Calculated properties

[r2SCAN+U] monoclinic BGaMnO₅ (P2₁/c): volume of the unit cell (32 atoms) = 286.4 Å³
[optB88-vdW] tetragonal BaS₂Zn (P4₂/m): volume of the unit cell = 253.6 Å³, number of formula units Z = 2, volume per atom = 31.70 Å³
[r2SCAN] tetragonal BCo₂ScSi (I4mm): volume of the unit cell = 116.0 Å³, number of atoms in the cell = 10
[rev-vdW-DF2] BiSbTe2 (P3m1): volume of the unit cell (12 atoms) = 411.6 Å³
[PBEsol] NbNi3 (P63/mmc): volume of the unit cell = 94.97 Å³, number of formula units Z = 2, volume per atom = 11.87 Å³
[r2SCAN] tetragonal GeNb₂SiTa₂ (P4mm): volume of the unit cell = 100.3 Å³, number of formula units Z = 1
[r2SCAN+U] orthorhombic caesium chromate (Pnma): volume of the unit cell = 597.0 Å³, number of atoms in the cell = 28
[HSE06] cubic CdF₆He₂Hf (Fm3̄m): volume of the unit cell = 610.3 Å³, number of formula units Z = 4
[MACE-MPA-0 (machine-learned potential)] trigonal CaCdO₄Zn₂ (P3m1): volume of the unit cell = 119.5 Å³, number of atoms in the cell = 8
[r2SCAN] monoclinic Au₄Zn₅ (C2/m): volume of the unit cell (18 atoms) = 279.5 Å³
[r2SCAN] Fe3Rh4Ge (Im-3m): volume of the unit cell = 213.3 Å³, number of atoms in the cell = 16
[r2SCAN+U] orthorhombic Cu₂MnO₈Ti₂ (Pmn2₁): volume of the unit cell (26 atoms) = 276.1 Å³
[PBEsol] monoclinic GeHgLi₂S₃Se (Cm): volume of the unit cell = 349.8 Å³, number of formula units Z = 2, volume per atom = 21.86 Å³
[r2SCAN] rhombohedral Ni₂Pd₂Zn₃ (R3̄m): volume of the unit cell (hexagonal axes) = 269.0 Å³, number of atoms in the cell = 21, volume per atom = 12.81 Å³
[r2SCAN] tetragonal AgBa₄C₂LiO₁₀ (I4̄2m): volume of the unit cell = 522.0 Å³, number of formula units Z = 2
[HSE06] triclinic O₁₀ScSi₂Sr₂Ta (P1̄): volume of the unit cell (Z = 1) = 208.0 Å³
[HISS] orthorhombic Al₃As₂N (Imm2): volume of the unit cell = 210.5 Å³, number of atoms in the cell = 12
[r2SCAN+rVV10] orthorhombic GeSe₂Sr (Pmn2₁): volume of the unit cell (8 atoms) = 218.4 Å³
[r2SCAN] monoclinic KP₃Si₂ (C2/c): volume of the unit cell = 2169 Å³, number of formula units Z = 16
[MACE-MPA-0 (machine-learned potential)] cubic perovskite F₃NiTl: volume of the unit cell = 71.22 Å³, number of formula units Z = 1
[PBEsol] orthorhombic GePdSiTi (Pmn2₁): volume of the unit cell (Z = 2) = 125.3 Å³
[r2SCAN+rVV10] cubic Al₂Ca₃F₁₂ (Ia3̄d): volume of the unit cell (Z = 8) = 1684 Å³
[PBE] hexagonal AlC₂Nb₃ (P6₃/mmc): volume of the unit cell (Z = 2) = 162.1 Å³, volume per atom = 13.51 Å³
[r2SCAN] trigonal AgNi₂S₃ (P3̄m1): volume of the unit cell (12 atoms) = 195.4 Å³